InOBr/ZrS₂ van der Waals heterostructure by r2SCAN+rVV10 with HSE06 band edges -> conduction-band offset (InOBr minus ZrS₂) 0.717 eV
trigonal Fe₂NbSr₃O₉ in P3̄m1, trigonal by DFT-PBEsol -> C13 82.39 GPa, C33 284.0 GPa, C44 88.89 GPa, Hill-averaged Poisson ratio 0.243, polycrystalline longitudinal sound velocity 6.852 km s⁻¹, v_t (polycrystal) 3.994 km s⁻¹